- La4YS7 (Cm, monoclinic): r2SCAN+rVV10 distance between the nearest yttrium and sulfur atoms 2.68 Å, distance between the nearest lanthanum and sulfur atoms 2.79 Å
- Sc6BSe5 (C2/m, monoclinic): r²SCAN ε_1 at 633 nm 4.5, imaginary relative permittivity (2nk) at 633 nm 8.3